Simulation summary

1. CaPdTe [P6_3/mmc], p-type conduction: r2SCAN with spin–orbit coupling (remark: The undoped crystal's own electrons and holes change the coefficient by 10 μV/K or more up to 10¹⁸ per cm³ at 300 K, up to 10¹⁹ at 600 K and up to 10²⁰ at 900 K, and the second set's often at heavier doping and lower temperature too. Those values hang on the gap, and on giving electrons and holes the same relaxation time. r2SCAN usually makes a gap too narrow. HSE06 gives these bands a gap of 0.14 eV) Seebeck coefficient at 900 K and a carrier concentration of 1e+18 cm⁻³ 54 μV/K, Seebeck coefficient at 900 K and a carrier concentration of 1e+19 cm⁻³ 80 μV/K, Seebeck coefficient at 900 K and a carrier concentration of 1e+20 cm⁻³ 128 μV/K
2. In3N2Sr7 [Cmmm]: DFT-r2SCAN number of electrons in occupied 5s states per In atom 1.6, occupied In 5s band centre relative to EF -4.95 eV, number of electrons in occupied 5p states per In atom 3.0, occupied In 5p band centre relative to EF -0.87 eV, number of electrons in occupied 2p states per N atom 4.9, occupied N 2p band centre relative to EF -1.43 eV
3. Al5AsNP3 [Imm2]: DFT-HSE06 (remark: doubtful) hole effective mass (harmonic mean over directions) 0.367 mₑ
4. Au2ZrGa [I4/mmm]: DFT-r2SCAN number of electrons in occupied 4p states per Ga atom 2.5, occupied Ga 4p band centre relative to EF -3.55 eV
5. CaLaPd2 [Pmc2_1]: DFT-r2SCAN total magnetic moment per atom 0.00 μB/atom
6. Au2Co3Ga8 [Cmmm]: DFT-r2SCAN D(EF) with spin-orbit interaction 0.34 per eV per atom
7. GeIr6Si [I-42m], [001] axis strained uniaxially by +1.5%: DFT-HSE06 theoretical E_gap 0.00 eV
8. LiH2PO4 [Pna21]: DFT-HSE06 theoretical E_gap 7.55 eV
9. Al2BiSb [I-42d], (110) surface, ending in Al2BiSb over Al2BiSb, from the bulk band edges: DFT-HSE06 E_vac − E_CBM 3.61 eV
10. Y3IrS2 [I4/mmm]: DFT-r2SCAN reflectivity (450 nm) 38 %, reflectivity (550 nm) 28 %, reflectivity (633 nm) 27 %, reflectivity (650 nm) 25 %
11. Pd2Cu3 [C2/m]: DFT-r2SCAN modulus of rigidity 49.2 GPa, elastic modulus (E) 135 GPa, lateral contraction ratio ν 0.37, calculated density 10.3 g cm⁻³, bulk modulus of elasticity 171 GPa, AU 1.8
12. Ca2YZn4Si4 [Immm]: DFT-r2SCAN unscreened Drude plasma frequency ħω_p 3.68 eV, lowest unscreened intraband plasma energy over electric-field directions 2.26 eV, lowest plasmon energy 14.38 eV, total solar absorptance of an opaque surface 52 %, luminous transmittance of a 10 nm thick film 29 %, hyperbolic bandwidth 0.00 eV
13. Cd5MgS4Te2 [P1]: DFT-HSE06 theoretical direct band gap 1.635 eV
14. molybdenite (MoS2) [P6_3/mmc], interstitial cobalt atom: DFT-HSE06 (remark: further charges may be stable) ZPL (h⁺ capture at q = 0) 1.19 eV, avg. phonon energy (h⁺ capture at q = 0) 42 meV
15. GeLa2MgO6 [R-3], aluminum incorporated on the germanium sublattice: r2SCAN with HSE06 band edges emission linewidth at 300 K for electron capture by the 0 charge state 0.72 eV
16. SrSi7N10 [Pc], Si vacancy, site 2a at 0.84 0.4 0.59: r2SCAN with HSE06 band edges zero-phonon energy for electron capture at a centre of charge -3 2.00 eV, reorganization energy for electron capture by the q = -3 defect 0.84 eV, ⟨ħω⟩ (e⁻ capture, initial q = -3) 74 meV, configuration-coordinate crossing-point barrier for electron capture by the -3 charge state 0.40 eV, Eem (radiative e⁻ capture, initial charge -3) 1.16 eV, emission linewidth at 300 K for electron capture by the -3 charge state 0.62 eV
17. Ti2ZnGe3 [Amm2], +2% biaxial strain in the (100) plane: DFT-r2SCAN (remark: without LO-TO splitting) top zone-centre optical mode 301 cm^-1
18. Mo8N7 [P-6m2], treated as non-magnetic: DFT-r2SCAN calculated density 9.11 g cm⁻³, E_coh 5.65 eV per atom, density of states at the Fermi level 0.356 per eV per atom
19. Cl3Ti [P-1]: r2SCAN+U+rVV10 average spin moment ms per Ti site including the moments it induces 1 Bohr magnetons
20. ZnTe [P63mc], Al on Zn's site, site 2b at 1/3 2/3 0.75: r2SCAN+rVV10 with HSE06 band edges (−/+) thermodynamic transition level above the valence band edge 2.07 eV, (−/+) thermodynamic transition level below the conduction band edge 0.25 eV
21. Co3FeHf2 [R-3m]: DFT-r2SCAN D(EF) with spin-orbit interaction 0.61 per eV per atom, cohesive energy with SOC 5.37 eV per atom
22. Pm-3m TiRu(100) on I4/mmm Ca4Bi2O(001): r2SCAN+rVV10 (remark: this method failed a lab check: work of separation) work per unit area to separate the interface into two free surfaces 1.77 J/m2
23. Mg2PbO4 [Fd-3m]: SevenNet-0 (machine-learned potential) (remark: without LO-TO splitting) top zone-centre optical mode 581 cm^-1
24. InMg2O6Ta [R3], p-type conduction: HSE06 with spin–orbit coupling Seebeck coefficient at 300 K and a carrier concentration of 1e+18 cm⁻³ 680 μV/K, Seebeck coefficient at 300 K and a carrier concentration of 1e+19 cm⁻³ 483 μV/K, Seebeck coefficient at 300 K and a carrier concentration of 1e+20 cm⁻³ 294 μV/K, Seebeck coefficient at 300 K and a carrier concentration of 1e+21 cm⁻³ 140 μV/K